Computed values

## trigonal TlAgSe2 [P-31m, no. 162]
r²SCAN+D4 results
net spin moment: 0.00 μ_B/atom

## orthorhombic CoNiAgIr [Pmm2, no. 25]
r²SCAN results
remark: doubtful
lowest zone-center optical phonon frequency (negative if imaginary): 82.03 cm^-1

## orthorhombic Mg6Zn2In [Immm, no. 71]
r²SCAN results
bare conduction-electron plasma energy Ep: 5.65 eV
lowest unscreened intraband plasma energy over electric-field directions: 5.40 eV
lowest plasmon frequency: 11.44 eV
plasmonic quality factor −ε1/ε2 at 633 nm: 1.6
solar absorptance at zero transmittance: 17 %
luminous transmittance T_lum for a 10 nm thin film: 17 %

## Ca3Ga2Ge3O12 [Ia-3d]
HSE06 results
theoretical min. direct gap: 5.12 eV
theoretical energy gap including spin-orbit interaction: 5.12 eV

## tetragonal BaCaAs [I4/mmm, no. 139]
r²SCAN+rVV10 results
C11: 68.1 GPa
C12: 20.5 GPa
C13: 13.2 GPa
C33: 85.3 GPa
C44: 17.4 GPa
C66: 39.3 GPa

## tetragonal SnCl2F [I4/mmm, no. 139]
B1WC results
theoretical smallest valence-to-conduction band gap at the same k-point: 3.288 eV

## Al(100) [Fm-3m] deposited on ZrRh3(100) [Pm-3m], lattice match 4
r²SCAN+rVV10 results
work of separation W_sep: 5.87 J/m2
smallest cross-interface atomic separation: 2.47 angstrom
ΔΦ (Al relative to ZrRh3): -0.467 eV

## non-crystalline Se0.69Ge0.17Sn0.14
r²SCAN+rVV10 results
remark: a learned potential made the glass
mass density (ρ): 4.52 g/cc

## tetragonal Cr2FeB2 [P4/mbm, no. 127]
r²SCAN results
ωp: 2.99 eV
Fermi velocity vF (rms): 2.47 ×10⁵ m/s
ρ·λ: 14.4 ×10⁻¹⁶ Ω m²
smallest intraband plasma frequency: 2.83 eV
max. plasma freq.: 3.06 eV
resistivity–mean free path product along the best axis: 14.3 ×10⁻¹⁶ Ω m²

## NiMnV4O12 [C2]
r²SCAN+U results
electron effective mass: 5.90 m0

## NaFeAs [P4/nmm], at 300 K
r²SCAN results
lattice thermal conductivity κL in the a direction: 6.2 W m-1 K-1
lattice thermal conductivity along the b axis: 6.2 W m-1 K-1
phonon thermal conductivity parallel to c: 2.8 W m-1 K-1

## orthorhombic Sb3O7F [Cmmm, no. 65]
r²SCAN+rVV10 results
rigidity modulus: 123 GPa
tensile modulus: 310 GPa

## monoclinic La6Sn2Te3Se [C2/m, no. 12]
HSE06 results
theoretical energy gap including spin-orbit interaction: 0.00 eV

## LaCuSi2 [Cmcm]
r²SCAN results
volume-normalised absorption cross-section of a small spherical particle in water over 400–700 nm: 14 μm²/μm³
volume-normalised absorption cross-section of a small spherical particle in water over 700–1350 nm: 5.4 μm²/μm³

## Tl5TaS4Cl2 [Amm2]
r²SCAN+rVV10 shifted to the HSE06 gap results
refractive index along the a axis at 589 nm: 2.68
RI at 589 nm (along b): 2.61
refractive index nc at 589 nm: 2.52

## orthorhombic TcOCl2 [Immm, no. 71]
r²SCAN+rVV10 results
volume per atom: 18.6 Å^3/atom

## cubic SrPt4Ge12 [Im-3, no. 204]
r²SCAN results
avg. Bader vol. (Sr): 18.6 Å^3
avg. Bader vol. (Pt): 22.5 Å^3
avg. Bader vol. (Ge): 18.2 Å^3

## tetragonal Zr2Cu
r²SCAN results
volume-normalised absorption cross-section of a small spherical particle in water over 400–700 nm: 14 μm²/μm³
volume-normalised absorption cross-section of a small spherical particle in water over 700–1350 nm: 4.5 μm²/μm³

## Ag8Ga2Al [C2/m]
r²SCAN results
nearest-neighbour Ag–Ga distance: 2.78 angstrom
nearest-neighbour Ag–Al distance: 2.81 angstrom
Ag–Ag nearest-neighbor distance: 2.82 angstrom

## C40 TaSi2, dilute-limit Pd incorporation
r²SCAN results
remark: it replaces Si; with a chemical potential of -0.22 eV for the replaced atom
enthalpy of solution from the pure element: 0.57 eV

## LaRuCoB2 [I-4m2]
r²SCAN results
unit-cell parameter a: 3.791 angstrom
unit-cell edge length c: 10.15 angstrom
calculated density: 7.301 g/cc
average nearest-neighbour interatomic distance: 2.273 angstrom
minimum distance between any two atoms: 2.050 angstrom

## monoclinic ordered LaZn1.5Cd2.5 [C2, no. 5]
r²SCAN results
average Cd-site bond length (first coordination sphere): 2.784 angstrom

## rhombohedral Sr2AuO2I [R-3m, no. 166]
PBEsol results
C33: 81.35 GPa
C44: 13.80 GPa
ν (Hill average): 0.339
longitudinal acoustic velocity (polycrystalline average): 3.466 km s⁻¹
S-wave velocity of the polycrystalline material: 1.709 km s⁻¹
elastic-constant Debye temperature TD: 197.4 K

## La2Zr2O7 pyrochlore
r²SCAN results
electron DOS effective mass: 1.3 m0
effective density of states in the conduction band at 300 K: 3.6e+19 cm^-3
spacing of the two lowest CBs: 0.46 eV
hole effective mass mh*: 1.8 m0
hole DOS mass mdh: 6.0 m0
effective density of states at the valence band edge at 300 K: 3.7e+20 cm^-3